MgYCa (I4mm) / DFT (r2SCAN) / largest spin moment within a sphere 0.21 μB
K$_2$CdSe$_2$O$_6$ (R$\bar{3}$m), terbium on the cadmium site (TbCd), in the growth environment that most promotes this defect / r2SCAN with HSE06 band edges / formation energy with Fermi level at valence band top (charge +1) -1.96 eV / formation energy with Fermi level at valence band top (charge 0) 2.63 eV / formation energy with Fermi level at valence band top (charge -1) 6.53 eV
zeolite Li-A(BW) (LiAlSiO$_4$·H$_2$O), holes in the valence band / r2SCAN+SOC (remark: The holes are so heavy that they may hop rather than move in bands, which the calculation assumes) / Seebeck coefficient at 600 K (doping 1e+18 per cm³) 821 μV/K / Seebeck coefficient at 600 K (doping 1e+19 per cm³) 623 μV/K / Seebeck coefficient at 600 K (doping 1e+20 per cm³) 424 μV/K / Seebeck coefficient at 600 K (doping 1e+21 per cm³) 226 μV/K
Ba2CuSeO6 (Fm-3m) / GAM / net magnetic moment 0.10 μB/atom
InTi$_3$ (Pm$\bar{3}$m) / LDA (VWN) / calculated band gap 0.00 eV
CoNdSi (P4/nmm) / DFT (r2SCAN) / formation energy -0.65 eV/atom
Bi$_2$NiRhSr (P4/nmm) / AM05 / density of states within about 0.4 eV of the Fermi level 0.676 states/eV per atom
PdNa$_2$O$_2$ (Immm) / strained cells' stresses (r2SCAN) / longitudinal modulus, as AMSET was given it 113 GPa
Na2Ba2UO2S4 (P-1), Na vacancy / r2SCAN with HSE06 band edges (remark: further charges may be stable) / emission width at 300 K (electron capture at charge 0) 0.46 eV
Pt$_8$Ta (I4/mmm) / DFT (PBEsol) / lowest optical phonon at the zone centre (negative if imaginary) 91.54 cm⁻¹
Pt$_2$Pd$_2$Ta$_3$ (Cmmm) / DFT (r2SCAN) / interband ε2 (3 eV) 15 / interband ε2 (5 eV) 12
ordered Si$_{0.5}$Ge$_{0.5}$ (I2$_1$2$_1$2$_1$) / DFT (r2SCAN) / shear modulus (Hill average) 63.00 GPa / Young's modulus (Hill average) 151.3 GPa / Poisson's ratio (Hill average) 0.201 / Vickers hardness (empirical estimate) 9.513 GPa / longitudinal speed of sound in a polycrystal 6.555 km/s